First-principles data

BaPdSb [P6₃/mmc] by r2SCAN+rVV10 -> states at Fermi level with spin-orbit coupling 0.71 per eV per atom
La₈Ru₂Rh₃ [C2/m] by r2SCAN -> nearest neighbours (La–Ru) 2.67 Å, nearest neighbours (La–Rh) 2.78 Å
RbZnScTe3 [Cmcm] by HSE06 -> birefringence at 248 nm on HSE06's bands 0.496, refractive index at 248 nm on HSE06's bands 2.48
Cu₃NbO₄ [I-42m] by r2SCAN+SOC (remark: The undoped crystal's own electrons and holes change the coefficient by 10 μV/K or more up to 10²¹ per cm³ at 300 K, up to 10²¹ at 600 K and up to 10²¹ at 900 K, and the second set's often at heavier doping and lower temperature too. Those values, of which some even have their sign reversed, hang on the overlap, and on giving electrons and holes the same relaxation time. r2SCAN can close a real gap. HSE06 gives these bands a gap of 1.35 eV) -> undoped conductivity over relaxation time (a, 300 K) 2.7 ×10¹⁸ per Ω m s, undoped conductivity over relaxation time (a, 600 K) 7.1 ×10¹⁸ per Ω m s, undoped conductivity over relaxation time (a, 900 K) 13 ×10¹⁸ per Ω m s, undoped conductivity over relaxation time (c, 300 K) 3.8 ×10¹⁸ per Ω m s, undoped conductivity over relaxation time (c, 600 K) 8.4 ×10¹⁸ per Ω m s, undoped conductivity over relaxation time (c, 900 K) 14 ×10¹⁸ per Ω m s
GdPdSbO6 [P312] by r2SCAN -> mean Bader basin volume (Gd) 15.1 Å³, mean Bader basin volume (Pd) 10.8 Å³, mean Bader basin volume (Sb) 8.9 Å³, mean Bader basin volume (O) 13.6 Å³
Ag₃HgSe₂ [R32] by PBEsol -> formation energy 0.02 eV per atom
Lu6Zn23 [Fm-3m] by r2SCAN -> mean Bader basin volume (Lu) 17.3 Å³, mean Bader basin volume (Zn) 16.1 Å³
MgNH [P6/m], Si on N's site, site 6k at 0.08 0.35 0.5, in equilibrium with the phases into which the crystal would decompose by r2SCAN with HSE06 band edges (remark: further charges may be stable) -> formation energy with Fermi level in mid gap 5.71 eV
LaCuAl₅ [P4/mmm] by r2SCAN -> formation energy -0.22 eV per atom
Re(0001) on a Pt(111) substrate by r2SCAN+rVV10 -> work of separation 6.05 J/m², shortest distance across 2.71 Å, contact potential -0.824 eV
monoclinic hafnium dioxide, Ca_Hf-Sn_Hf pair by r2SCAN (remark: some electrons of Ca_Hf–Sn_Hf(-4) may be the host's own) -> metastable transition level above valence band (-3/-4) 3.92 eV
YS₂ (yttrium disulfide) [C2/m] by r2SCAN -> volume 23.0 Å³ per atom
Na6Cd2O2(O2)3 [R3m], (11-20) surface by r2SCAN (remark: perhaps lowered by a distortion) -> surface energy 0.79 J/m²
NbVN₂ [P-6] by LDA (VWN) -> calculated band gap 0.00 eV
Y₃Ge₅ [P-62c] by r2SCAN -> shear modulus 56.9 GPa, Young's modulus 139 GPa, Poisson ratio 0.22, density 6.09 g/cm³, hydrostatic bulk modulus 81.8 GPa, universal anisotropy index 0.06
MgCdGe₂As₄ [I-4], hole carriers by HSE06+SOC -> Seebeck coefficient at 300 K (doping 1e+18 per cm³) 373 μV/K, Seebeck coefficient at 300 K (doping 1e+19 per cm³) 207 μV/K, Seebeck coefficient at 300 K (doping 1e+20 per cm³) 107 μV/K, Seebeck coefficient at 300 K (doping 1e+21 per cm³) 41 μV/K
Heusler Ni2TiGa [Fm-3m] by r2SCAN -> absorption of a small sphere in water (400 to 700 nm) 9.7 μm²/μm³, absorption of a small sphere in water (700 to 1350 nm) 7.0 μm²/μm³
Sc₂BiP [R-3m] by r2SCAN -> permittivity at 633 nm (ε1) 11, permittivity at 633 nm (ε2) 13
LiTlSnTe2 [C2/m] by r2SCAN+rVV10 -> hole mass (at 15° from a) 0.36 m_e, hole mass (along b) 0.40 m_e, hole mass (at 15° from the normal to the ab plane) 0.69 m_e
CaYCo₂Si₄ [Amm2] by r2SCAN -> formation energy -0.61 eV per atom
Ca₂AgGe₃ [Fddd] by r2SCAN -> formation energy -0.54 eV per atom
RbC3O3 [C2/m] by HSE06 -> lattice constant a 12.60 Å, lattice constant b 8.417 Å, lattice constant c 3.999 Å
Ba2PtIn [Cm] by r2SCAN+rVV10 -> calculated band gap 0.00 eV
Ba₄TiN₄ [P-1], v_N, 2i, frac. coords. 0.08 0.64 0.14, atomic μ fixed by the host's decomposition phases by r2SCAN with HSE06 band edges (remark: further charges may be stable) -> formation energy with Fermi level in mid gap 1.30 eV
Cu2SeCl [I-42d] by r2SCAN (remark: with most of the surface rearranged) -> elongation of the equilibrium shape 1.04, flatness of the equilibrium shape 1, share of the equilibrium shape on its main form of face 37 %, mean surface energy of the equilibrium shape 0.26 J/m², formation energy of a 5 nm particle -0.329 eV per atom, sphericity of the equilibrium shape 0.95
K₂Au₂SeS [Pmc2₁] by PET-MAD-S 1.6 (machine-learned potential) -> transverse speed of sound in a polycrystal 0.982 km/s, elastic Debye temperature 103.0 K
Na₂MoO₃(SeO₃) [P2₁3], calculated at 300 K by r2SCAN -> frequency below which heat is carried (50%) 35 cm-1, frequency below which heat is carried (90%) 96 cm-1
Hf₆NbC₇ [R-3m], neutral v_Hf (site 3 of 3), 42-atom simulation cell, with respect to the elemental phases by MACE-MPA-0 (machine-learned potential) -> formation energy 7.93 eV
Zr₅Ge₃B [P6₃/mcm] by r2SCAN -> unscreened plasma energy of free electrons 2.81 eV, least unscreened plasma energy over polarisations 2.03 eV, lowest plasmon 17.87 eV, sunlight absorbed by an opaque piece 49 %, daylight through a 10 nm film 21 %, width of hyperbolic range 0.00 eV
ScHfZr₆ [Amm2] by MACE-MPA-0 (machine-learned potential) -> volume 23.2 Å³ per atom
Zr₂RuRh [P4/mmm] by r2SCAN -> nearest neighbours (Zr–Rh) 2.83 Å, nearest neighbours (Zr–Ru) 2.83 Å
K₂Cu₂PdCl₆ [C2/m] by HSE06 -> calculated least direct gap 1.90 eV, calculated band gap with spin-orbit coupling 1.80 eV